ErZr$_{2}$Sn intermetallic (Cmcm) was studied in r2SCAN meta-GGA, where its unit-cell volume equals 379.8 Å³ and its number of atoms in the cell equals 16.